Simulation summary

alpha-Bi2Ti4O11, titanium on the bismuth site (Ti_Bi), optimal growth conditions for forming the defect by r2SCAN with HSE06 band edges (remark: further charges may be stable) -> formation energy with Fermi level at valence band top (charge 0) 2.60 eV, formation energy with Fermi level at valence band top (charge -1) 6.21 eV
K3NbSe4 [No. 62], hafnium substitutional on niobium (Hf_Nb), optimal growth conditions for forming the defect by r2SCAN+rVV10 with HSE06 band edges (remark: further charges may be stable) -> formation energy with Fermi level at valence band top (charge +1) 1.26 eV, formation energy with Fermi level at valence band top (charge 0) 0.74 eV, formation energy with Fermi level at valence band top (charge -1) 1.57 eV
Sr6Y2Ga4O15 [No. 5], europium substitutional on yttrium (Eu_Y), optimal growth conditions for forming the defect by r2SCAN with HSE06 band edges -> formation energy with Fermi level at valence band top (charge +1) -1.03 eV, formation energy with Fermi level at valence band top (charge -1) 4.17 eV, formation energy with Fermi level at valence band top (charge -2) 9.83 eV
baddeleyite-type TiO2 [P21/c], S on O's site, site 4e at 0.05 0.74 0.54, in the growth that favours it most by r2SCAN with HSE06 band edges (remark: further charges may be stable) -> formation energy with Fermi level at valence band top (charge +4) -5.68 eV, formation energy with Fermi level at valence band top (charge 0) 2.66 eV
ZnGaON [No. 29], carbon substitutional on nitrogen (C_N), atomic chemical potentials pinned by the products of host decomposition by r2SCAN with HSE06 band edges -> formation energy with Fermi level at valence band top (charge +1) 2.37 eV, formation energy with Fermi level at valence band top (charge 0) 3.01 eV, formation energy with Fermi level at valence band top (charge -1) 4.44 eV
larnite (Ca2SiO4), aluminum substitutional on silicon (Al_Si), optimal growth conditions for forming the defect by r2SCAN with HSE06 band edges -> formation energy with Fermi level at valence band top (charge +1) 1.53 eV, formation energy with Fermi level at valence band top (charge 0) 1.45 eV, formation energy with Fermi level at valence band top (charge -1) 2.90 eV
ZnGa3ON3 [No. 1], vacancy on the gallium sublattice (V_Ga), 1a site (0.5, 0.0, 0.51), in equilibrium with the host's decomposition products by r2SCAN with HSE06 band edges (remark: further charges may be stable) -> formation energy with Fermi level at valence band top (charge +3) 3.19 eV, formation energy with Fermi level at valence band top (charge +2) 4.18 eV, formation energy with Fermi level at valence band top (charge +1) 4.86 eV, formation energy with Fermi level at valence band top (charge 0) 6.09 eV, formation energy with Fermi level at valence band top (charge -1) 7.53 eV, formation energy with Fermi level at valence band top (charge -2) 9.61 eV
chalcopyrite CuAlTe2, magnesium substitutional on copper (Mg_Cu), optimal growth conditions for forming the defect by r2SCAN+rVV10 with HSE06 band edges -> formation energy with Fermi level at valence band top (charge +1) -0.11 eV, formation energy with Fermi level at valence band top (charge -1) 3.60 eV